First-principles data

Compound & Space group & Method & Result \\
\hline
CsCl & P63/mmc & r²SCAN+D4 & conventional cell volume 169.2 Å³; number of atoms in the cell 4 \\
Al2Ga3N2As3 & R3m & DFT (r2SCAN) & conventional cell volume (hexagonal axes, 30 atoms) 531.6 Å³ \\
IrNi5Ge3 & Amm2 & HISS & conventional cell volume 213.2 Å³; number of formula units Z 2 \\
In3Ag3Mg & R3m & DFT (r2SCAN) & conventional cell volume (hexagonal axes) 444.6 Å³; number of atoms in the cell 21; volume per atom 21.17 Å³ \\
Sn2MgBaTe4 & P2/m & DFT (r2SCAN) & conventional cell volume 273.8 Å³; number of atoms in the cell 8 \\
Li7InO4 & C2/m & DFT (PBE) & conventional cell volume 315.9 Å³; number of atoms in the cell 24; volume per atom 13.16 Å³ \\
Sn2PbSrO6 & R3 & DFT (r2SCAN) & conventional cell volume (hexagonal axes, 30 atoms) 454.1 Å³ \\
InAl5 & P4/mmm & DFT (r2SCAN) & conventional cell volume 105.6 Å³; number of atoms in the cell 6 \\
Al2CuNi & P4/mmm & DFT (PBEsol) & conventional cell volume (4 atoms) 49.28 Å³; volume per atom 12.32 Å³ \\
PuAgTlCl5 & C2/c & r²SCAN+U & conventional cell volume (32 atoms) 989.8 Å³; volume per atom 30.93 Å³ \\
CoLaSi3 & Fmm2 & r²SCAN+rVV10 & conventional cell volume (Z = 4) 332.3 Å³ \\
SrScGa2 & P4/mmm & DFT (r2SCAN) & conventional cell volume (4 atoms) 93.24 Å³; volume per atom 23.31 Å³ \\